We ran r2SCAN + spin-orbit coupling on hole transport in K₂TiS₃ in C2/c and found that its maximum PF/τ at 300 K is 14 ×10¹⁰ W/(m K² s), its maximum PF/τ at 600 K is 31 ×10¹⁰ W/(m K² s) and its maximum PF/τ at 900 K is 45 ×10¹⁰ W/(m K² s). When hole transport in Ag₂CdO₄ in I4₁/amd is calculated with HSE06 + spin-orbit coupling, the maximum PF/τ at 300 K is 30 ×10¹⁰ W/(m K² s), the maximum PF/τ at 600 K is 55 ×10¹⁰ W/(m K² s) and the maximum PF/τ at 900 K is 66 ×10¹⁰ W/(m K² s). When hole transport in SiO₂ in Ibam is calculated with r2SCAN + spin-orbit coupling, the maximum PF/τ at 300 K is 20 ×10¹⁰ W/(m K² s), the maximum PF/τ at 600 K is 27 ×10¹⁰ W/(m K² s) and the maximum PF/τ at 900 K is 27 ×10¹⁰ W/(m K² s). When hole transport in Ca₃Al₃SbSi₂O₁₄ in P321 is calculated with HSE06 + spin-orbit coupling (remark: The holes are so heavy that they may hop rather than move in bands, which the calculation assumes), the maximum PF/τ at 300 K is 9.9 ×10¹⁰ W/(m K² s), the maximum PF/τ at 600 K is 14 ×10¹⁰ W/(m K² s) and the maximum PF/τ at 900 K is 14 ×10¹⁰ W/(m K² s). We ran r2SCAN + spin-orbit coupling on conduction electrons in TiSnO₄ in I4₁md and found that its maximum PF/τ at 300 K is 4.7 ×10¹⁰ W/(m K² s), its maximum PF/τ at 600 K is 13 ×10¹⁰ W/(m K² s) and its maximum PF/τ at 900 K is 23 ×10¹⁰ W/(m K² s). When conduction electrons in Ti(AsO₄)F in C2/c is calculated with HSE06 + spin-orbit coupling, the maximum PF/τ at 300 K is 14 ×10¹⁰ W/(m K² s), the maximum PF/τ at 600 K is 20 ×10¹⁰ W/(m K² s) and the maximum PF/τ at 900 K is 20 ×10¹⁰ W/(m K² s). When conduction electrons in Hg₂CdTe₂S in Cmc2₁ is calculated with HSE06 + spin-orbit coupling, the maximum PF/τ at 300 K is 0.84 ×10¹⁰ W/(m K² s), the maximum PF/τ at 600 K is 2.3 ×10¹⁰ W/(m K² s) and the maximum PF/τ at 900 K is 4.4 ×10¹⁰ W/(m K² s). We ran r2SCAN + spin-orbit coupling on hole transport in YScTeO₆ in P3̄1c (remark: The holes are so heavy that they may hop rather than move in bands, which the calculation assumes) and found that its maximum PF/τ at 300 K is 20 ×10¹⁰ W/(m K² s), its maximum PF/τ at 600 K is 25 ×10¹⁰ W/(m K² s) and its maximum PF/τ at 900 K is 25 ×10¹⁰ W/(m K² s). When conduction electrons in IrSbTe in P2₁3 is calculated with r2SCAN + spin-orbit coupling (remark: The undoped crystal's own electrons and holes change the coefficient by 10 μV/K or more up to 10¹⁹ per cm³ at 900 K, and the second set's often at heavier doping and lower temperature too. Those values hang on the gap, and on giving electrons and holes the same relaxation time. r2SCAN usually makes a gap too narrow. HSE06 gives these bands a gap of 1.22 eV), the maximum PF/τ at 300 K is 5.1 ×10¹⁰ W/(m K² s), the maximum PF/τ at 600 K is 25 ×10¹⁰ W/(m K² s) and the maximum PF/τ at 900 K is 54 ×10¹⁰ W/(m K² s). When holes in MgHgSe2 in R3m is calculated with HSE06 + spin-orbit coupling, the maximum PF/τ at 300 K is 6.0 ×10¹⁰ W/(m K² s), the maximum PF/τ at 600 K is 17 ×10¹⁰ W/(m K² s) and the maximum PF/τ at 900 K is 33 ×10¹⁰ W/(m K² s). We ran HSE06 + spin-orbit coupling on hole transport in Ag₃SnP₇ in P2₁/m and found that its maximum PF/τ at 300 K is 8.6 ×10¹⁰ W/(m K² s), its maximum PF/τ at 600 K is 25 ×10¹⁰ W/(m K² s) and its maximum PF/τ at 900 K is 40 ×10¹⁰ W/(m K² s). We ran r2SCAN + spin-orbit coupling on holes in ThZr2F12 in C2/m (remark: The holes are so heavy that they may hop rather than move in bands, which the calculation assumes) and found that its maximum PF/τ at 300 K is 7.9 ×10¹⁰ W/(m K² s), its maximum PF/τ at 600 K is 7.1 ×10¹⁰ W/(m K² s) and its maximum PF/τ at 900 K is 6.3 ×10¹⁰ W/(m K² s). When hole transport in ordered Ga₀.₇₅Al₀.₂₅P in P4̄3m is calculated with r2SCAN + spin-orbit coupling, the maximum PF/τ at 300 K is 17 ×10¹⁰ W/(m K² s), the maximum PF/τ at 600 K is 47 ×10¹⁰ W/(m K² s) and the maximum PF/τ at 900 K is 84 ×10¹⁰ W/(m K² s). When hole transport in antifluorite Na₂S is calculated with HSE06 + spin-orbit coupling, the maximum PF/τ at 300 K is 31 ×10¹⁰ W/(m K² s), the maximum PF/τ at 600 K is 63 ×10¹⁰ W/(m K² s) and the maximum PF/τ at 900 K is 78 ×10¹⁰ W/(m K² s). When hole transport in ordered W₀.₅Mo₀.₅S₂ in Cmm2 is calculated with r2SCAN + spin-orbit coupling (remark: The undoped crystal's own electrons and holes change the coefficient by 10 μV/K or more up to 10¹⁸ per cm³ at 900 K, and the second set's often at heavier doping and lower temperature too. Those values hang on the gap, and on giving electrons and holes the same relaxation time. r2SCAN usually makes a gap too narrow. HSE06 gives these bands a gap of 1.49 eV), the maximum PF/τ at 300 K is 3.7 ×10¹⁰ W/(m K² s), the maximum PF/τ at 600 K is 10 ×10¹⁰ W/(m K² s) and the maximum PF/τ at 900 K is 23 ×10¹⁰ W/(m K² s). When hole transport in chalcopyrite BeGeAs₂ is calculated with r2SCAN + spin-orbit coupling (remark: The undoped crystal's own electrons and holes change the coefficient by 10 μV/K or more up to 10¹⁸ per cm³ at 900 K, and the second set's often at heavier doping and lower temperature too. Those values hang on the gap, and on giving electrons and holes the same relaxation time. r2SCAN usually makes a gap too narrow. HSE06 gives these bands a gap of 1.19 eV), the maximum S²σ/τ at 300 K for abs(S) ≥ 100 μV/K is 6.6 ×10¹⁰ W/(m K² s) and the maximum S²σ/τ at 600 K for abs(S) ≥ 100 μV/K is 27 ×10¹⁰ W/(m K² s).